Simulation summary

(001) orthorhombic magnesium nickel tin oxide MgNiSnO$_4$ surface (space group Imma) / DFT (r2SCAN) / surface energy 1.45 J/m²